Computed values

GaCd2AgSe4 [#121] by r2SCAN+rVV10 => rms vibrational amplitude of silver in the c direction at 298 K 0.194 Å, u_rms,⊥c(Ag, 298 K) 0.181 Å, rms vibrational amplitude of cadmium in the c direction at 298 K 0.150 Å, u_rms,⊥c(Cd, 298 K) 0.147 Å, rms vibrational amplitude of gallium in the c direction at 298 K 0.113 Å, u_rms,⊥c(Ga, 298 K) 0.118 Å
β-K2SO4-type Cs2SeO4 by r²SCAN => dNN(Se–O) 1.65 Å, dNN(Cs–O) 3.06 Å
CrCoPr2O6 [#148] by r²SCAN (remark: doubtful: the cell isn't fully relaxed) => heat of formation -2.78 eV/atom
ZnSe, chlorine at the selenium position neighboring the zinc vacancy (Cl_Se–V_Zn) by HSE06 (remark: the host may rearrange around Cl_Se–v_Zn(+1)) => metastable (+1/0) CTL above the VBM 0.34 eV, metastable (+1/0) CTL below the CBM 2.07 eV
Ti3AgS6 [#162] by r²SCAN => shear modulus of elasticity 26 GPa, E-modulus 68 GPa
AlInCaF6 [#149] by r²SCAN => shear modulus of elasticity 8.8 GPa, E-modulus 24.4 GPa, Poisson's ratio σ 0.39, ρ 3.24 g/cm3, hydrostatic bulk modulus 28.9 GPa, universal anisotropy index A^U 2.0
ZrSrN2 [#166] by r²SCAN (remark: has imaginary modes) => wavenumber of the most imaginary phonon mode -27 cm⁻¹, max. phonon frequency 602 cm⁻¹
MgCuLaSe3 [#11], p-type transport by r2SCAN+SOC (remark: The undoped crystal's own electrons and holes change the coefficient by 10 μV/K or more up to 10¹⁸ per cm³ at 900 K, and the second set's often at heavier doping and lower temperature too. Those values hang on the gap, and on giving electrons and holes the same relaxation time. r2SCAN usually makes a gap too narrow. HSE06 gives these bands a gap of 1.49 eV) => Seebeck coefficient S at T = 900 K and doping concentration 1e+18 cm⁻³ 442 μV/K, Seebeck coefficient S at T = 900 K and doping concentration 1e+19 cm⁻³ 488 μV/K, Seebeck coefficient S at T = 900 K and doping concentration 1e+20 cm⁻³ 293 μV/K, Seebeck coefficient S at T = 900 K and doping concentration 1e+21 cm⁻³ 105 μV/K
C24H20BCs [#121] by r2SCAN+rVV10 => max. phonon frequency 3165 cm⁻¹, centroid of the phonon DOS 1170 cm⁻¹, Debye temperature ΘD based on the mean phonon frequency ⟨ω⟩ 2244 K, largest gap in the vibrational density of states (VDOS) 1517 cm⁻¹, ZPVE 217.5 meV per atom, specific isochoric heat capacity cv at T = 298 K 0.857 J/g·K
Ni3S2 [#63] by AM05 => average DOS within approximately ±0.2 eV of the Fermi level 0.820 states/eV per atom
Pd3Cs2S4 [#69] by r2SCAN+rVV10 => mean Cs on-site force constant 29 N/m, mean Pd on-site force constant 190 N/m, mean S on-site force constant 134 N/m
Be3MgTe4 [#121] by r2SCAN+rVV10 => ρ 4.66 g/cm3, decomposition energy (negative if stable) 48 meV per atom, E_coh 3.48 eV/atom
ZnIr2Se4 [Fd-3m] by r²SCAN => valence-band separation Ev1 − Ev2 0.00 eV
MoTl2F5 [#15] by HSE06 => magnitude of the largest Mo magnetic moment within atomic spheres 1.73 μ_B
SiBr4 [#121] by rVV10 => lowest optical phonon frequency at Γ (imaginary shown as negative) 42.97 cm⁻¹
Sc3Cu2Zn4 [C2/m] by r²SCAN => L* 77, a* coordinate in CIELAB color space 7, color parameter b* 8, chroma in the CIE L*a*b* colour space 10
AuPdZr2 [#26] by r²SCAN => shear modulus of elasticity 36.8 GPa, E-modulus 102 GPa, Poisson's ratio σ 0.38, ρ 10.2 g/cm3, hydrostatic bulk modulus 140 GPa, universal anisotropy index A^U 2.3
Rh3Ir7 [C2/m] by r²SCAN => Re εr at 633 nm wavelength -27, imaginary part of the dielectric function at 633 nm 39
WSnS2Se2 [#187] by rVV10 => heat of formation -0.30 eV/atom
SnPtSc2 [#123] by r²SCAN => hyperbolic window width 0.00 eV, average interband dielectric loss factor ε″ over the 800–2500 nm band 31
Nb12O29(SeO4) [C2] by r²SCAN => ΔE_hull 0.0 meV per atom, E_coh 6.47 eV/atom, ρ 4.52 g/cm3
Ga3LaCaS7 [#4] by r²SCAN => refractive index nb (E ∥ b) 2.270, index of refraction (polarization at polar angle 14° from z, azimuth 0° from x) 2.271, index of refraction (polarization at polar angle 76° from z, azimuth 180° from x) 2.327
Al2Sr3 [#65] by r²SCAN => Re εr at 633 nm wavelength -3.5, imaginary part of the dielectric function at 633 nm 9.7
Mn3As2 [#12], (20-1) surface plane, outermost layer half a plane of Mn, subsurface MnAs by r²SCAN => scalar surface stress ½ Tr f (positive if tensile) -0.2 N/m